| Compound | Symmetry | System | Functional | Remark | Result |
|---|---|---|---|---|---|
| tetragonal NiPd2CoFe4 | P4/mmm, no. 123 | neutral H_i, 32-site supercell | PBEsol | - | electronic density of states near the Fermi level (within about 0.4 eV) 0.919 states/eV per atom; spin polarisation near the Fermi level -40.59 %; net spin magnetic moment per cell 54.04 μ_B; largest on-site spin moment 2.756 μ_B |
| monoclinic Al4W | Cm, no. 8 | - | r²SCAN | - | modulus of rigidity (G) 84 GPa; elastic modulus 207 GPa |
| tetragonal Be4Te3Se | P-4m2, no. 115 | - | r²SCAN | - | frequency of the strongest IR mode 470 cm^-1; maximum IR mode intensity 1679 km/mol; total IR intensity 3218 km/mol; ωLO,max 531 cm^-1 |
| Zr2PtNiGe2 | P-4m2 | - | PBEsol | - | lowest ω_opt(Γ) (< 0 if imaginary) 126.3 cm^-1; lattice thermal conductivity at room temperature, averaged over x, y and z 10.50 W/m-K; basal-plane (⊥ c) lattice thermal conductivity at room temperature 11.08 W/m-K; κL,c(300 K) 9.337 W/m-K; direction-averaged lattice contribution to the thermal conductivity at room temperature with every element isotopically pure 11.08 W/m-K |
| tetragonal Mg4Te3Se | P-4m2, no. 115 | electron carriers | r2SCAN with spin–orbit coupling | - | S (600 K, doping 1e+18 cm⁻³) -410 uV/K; S (600 K, doping 1e+19 cm⁻³) -221 uV/K; S (600 K, doping 1e+20 cm⁻³) -87 uV/K |
| hexagonal Co6ScGe6 | P-62m, no. 189 | - | r²SCAN | - | nearest-neighbour Co–Ge distance 2.41 Å; closest Ge–Ge contact distance 2.45 Å; nearest-neighbour Sc–Ge distance 2.62 Å |
| orthorhombic PtMg2Ca (0 1 0) surface | Pnma, no. 62 | outermost layer Mg, subsurface CaPt | r²SCAN | - | work function Φ 3.28 eV |
| monoclinic Al2Ca4Si2O11 | C2, no. 5 | - | r²SCAN | - | rms vibrational amplitude of Ca in the a direction at 298 K 0.093 Å; b-axis RMS displacement of Ca at 298 K 0.085 Å; 298 K rms displacement ⟨u_c²⟩^(1/2) of calcium atoms 0.072 Å; rms vibrational amplitude of Al in the a direction at 298 K 0.062 Å; b-axis RMS displacement of Al at 298 K 0.060 Å; 298 K rms displacement ⟨u_c²⟩^(1/2) of aluminum atoms 0.061 Å |
| hexagonal InZrHfC | P-6m2, no. 187 | - | r²SCAN | - | bulk modulus K 133 GPa |
| tetragonal In8PdCe2 | P4/mmm, no. 123 | - | r²SCAN | - | volume per atom 24.8 A^3/atom |
| tetragonal Ru5TiZr4 | P4/mmm, no. 123 | - | r²SCAN | - | unscreened plasma energy of the conduction electrons 4.58 eV; minimum unscreened ħω_p over polarizations 4.37 eV; lowest plasmon excitation energy 11.71 eV; solar energy absorption of an opaque layer 44 %; light transmittance τv of a 10 nm layer 18 %; hyperbolic bandwidth 0.00 eV |
| hexagonal SnNi3La3 | P63/m, no. 176 | - | r²SCAN | - | calculated band-gap energy (incl. SOC) 0.00 eV |
| MgCd3Te4 | Amm2 | Te vacancy, site 2b at 0.5 0 0.62 | HSE06 | further charges may be stable | transition level (+2/0) above Ev 1.11 eV; transition level (+2/0) below Ec 0.80 eV |
| tetragonal MgCu2SiTe4 | I-42m, no. 121 | F_Te | HSE06 | - | transition level (+1/−1) above Ev 0.85 eV; transition level (+1/−1) below Ec 0.71 eV |
| Rb3NaMnCl6 | R-3m | - | r2SCAN+U+rVV10 | - | net magnetization 0.00 μB/atom |
| rhombohedral Na3VO4·3H2O | R3, no. 146 | temperature: 300 K | r²SCAN | - | ω at 50% κph accumulation (100 nm grains) 72 cm^-1; ω at 90% κph accumulation (100 nm grains) 185 cm^-1 |
| ZrS2Br2 | P-1 | - | r2SCAN+rVV10 | - | density-of-states mass md* for holes 3.7 m₀; NV (300 K) 1.8e+20 cm⁻³; energy spacing of the two uppermost valence bands 0.46 eV |
| tetragonal ZnMgNa2As2 | P-4m2, no. 115 | - | r²SCAN | - | me* 0.08 m₀ |
| orthorhombic ZnCaOS | Cmc21, no. 36 | - | r²SCAN | - | bulk-to-shear modulus ratio 2.02; longitudinal acoustic velocity 5.96 km s⁻¹; transverse sound velocity 3.26 km s⁻¹; mean sound velocity vm 3.63 km s⁻¹; θD 416 K; κL,min 1.0 W/m-K |
| tetragonal BaK2Sb2O7 | I4/mmm, no. 139 | - | r²SCAN | - | number of 3p electrons per potassium atom in filled states 6.0; occupied K 3p band center relative to the valence band maximum -11.40 eV; number of 5p electrons per barium atom in filled states 5.9; occupied Ba 5p band center relative to the valence band maximum -9.98 eV; number of 5s electrons per antimony atom in filled states 0.7; occupied Sb 5s band center relative to the valence band maximum -8.18 eV |
| cubic Ir4MgTh | F-43m, no. 216 | - | r²SCAN | - | thorium 6d density of states at the Fermi energy per eV per thorium atom 0.41; thorium 5f density of states at the Fermi energy per eV per thorium atom 0.13; iridium 5d density of states at the Fermi energy per eV per iridium atom 0.70 |
| trigonal Zr6Ge2N | P-31m, no. 162 | +2% isotropic strain within the (11-20) plane | HISS | - | volume per atom 20.7 A^3/atom |
| Co13Ga3 | Amm2 | - | r²SCAN | - | modulus of rigidity (G) 79 GPa; elastic modulus 208 GPa |
| La2NiPtN | P21/m | - | r²SCAN | - | stiffness coefficient c11 126 GPa; stiffness coefficient c12 84.9 GPa; stiffness coefficient c13 89.4 GPa; stiffness coefficient c22 140 GPa; stiffness coefficient c23 78.8 GPa; stiffness coefficient c33 126 GPa |